Simulation summary

1. cubic IrAg3 [No. 221]: DFT (r2SCAN) (remark: doubtful: it includes the strain energy of another functional's geometry) energy of mixing from Ir and Ag in the Fm-3m structure 416.3 meV/atom